DFT results

r²SCAN predicts that pyrite-type NiSe2 (Pa-3) has a unit cell volume of 219.7 Å³, a number of atoms in the cell of 12 and a volume per atom of 18.31 Å³.
r²SCAN predicts that Zn3SnSe2Te2 (P4/mmm) has a unit cell volume of 188.5 Å³, a number of atoms in the cell of 8 and a volume per atom of 23.56 Å³.